Computed values

Bi2Te3 (space group C2/m, no. 12) by optB86b-vdW → unit cell volume (20 atoms) 677.6 Å³
LuZnAsO (space group R-3m, no. 166) by r2SCAN+rVV10 → unit cell volume (hexagonal axes, 24 atoms) 397.9 Å³